Computed values

According to TASK, α-N (Pa-3) (-3.6% uniaxial strain along [110], other dimensions held) has a CBM effective mass of 2.15 m0.

At the DFT-r2SCAN level, Sr2ScRuO6 (Fm-3m, cubic) shows a ∂E_g/∂p of -11.1 meV/GPa, a calculated ∂E_g/∂(ln V) of 1.86 eV, a calculated volume deformation potential of the minimum direct band gap of 1.31 eV, a normalized volume derivative of the magnetic moment, (V/M)(dM/dV) of 0.19 and a bulk modulus (K) of 168 GPa.

At the DFT-r2SCAN level, Ti3FeRh2Al3 (P-62m, hexagonal) shows a Rh-site V_zz of 3.34 ×10²¹ V/m², an EFG asymmetry (Rh) of 0.01, an Al-site V_zz of 0.68 ×10²¹ V/m², an EFG asymmetry (Al) of 0.48, an absolute value of eQV_zz/h at the aluminum nucleus of 2.40 MHz and a highest Al NQR frequency of 0.691 MHz.

At the DFT-r2SCAN level, MnFeGa (P63/mmc, hexagonal) shows a Mn atomic magnetic moment μ(Mn) of 3.49 Bohr magnetons, a Fe atomic magnetic moment μ(Fe) of 2.65 Bohr magnetons and a Ga atomic magnetic moment μ(Ga) of -0.11 Bohr magnetons.

At the DFT-r2SCAN level, Nb4Ni (C2/m) shows a crystallographic density D_x of 8.652 g/cm^3, a mean nearest-neighbour distance of 2.691 angstrom, a unit-cell parameter a of 13.26 angstrom, a cell parameter along the b axis of 4.628 angstrom, a unit cell dimension c of 2.716 angstrom and a β (conventional cell) of 97.50 deg.

At the DFT-r2SCAN level, Gd2AgSi3 (Imm2, orthorhombic) shows a plasma energy ħω_p of 3.30 eV, a r.m.s. Fermi speed of 4.69 ×10⁵ m/s, a ρ_0λ product of 22.8 ×10⁻¹⁶ Ω m², a lowest free-carrier plasma energy of 2.37 eV, a maximum plasma energy ħω_p of 4.10 eV and a ρλ along the most favorable axis of 14.2 ×10⁻¹⁶ Ω m².

At the evGW@r2SCAN level, Mg2GeSiN4 (I-4, tetragonal) shows a calculated minimum direct energy gap of 5.352 eV.

According to DFT-HSE06, C11H21O2P (P-1, triclinic) has a calculated direct gap E_g^dir of 5.34 eV and a calculated energy gap including spin-orbit interaction of 5.32 eV.

At the rVV10 level, neutral interstitial H (H_i) in BaP2O4H4 (Ccce, orthorhombic) (44-atom cell) shows a net spin magnetic moment per cell of 1 Bohr magnetons and a largest atomic spin magnetic moment of 0.101 Bohr magnetons.

At the DFT-r2SCAN level, CaSc2Pd4Zn (R-3m, rhombohedral) shows an unscreened Drude plasma energy of 4.85 eV, a lowest of the three principal unscreened plasma energies of 4.65 eV, a lowest plasmon energy ħω_pl of 10.64 eV, a −Re(ε)/Im(ε) at a wavelength of 633 nm of 0.29, a solar-weighted absorptance of an optically thick sample of 36 % and a fraction of daylight transmitted by a 10-nm-thick film of 43 %.

At the AM05 level, Ru2CuAl (Pmmm, orthorhombic) shows a formation energy per atom of -0.03 eV per atom.

According to DFT-r2SCAN, BaInSn6 (Amm2, orthorhombic) has an unscreened Drude plasma energy of 4.54 eV, a lowest of the three principal unscreened plasma energies of 3.85 eV, a lowest plasmon energy ħω_pl of 12.04 eV, a −Re(ε)/Im(ε) at a wavelength of 633 nm of 0.77, a solar-weighted absorptance of an optically thick sample of 26 % and a fraction of daylight transmitted by a 10-nm-thick film of 18 %.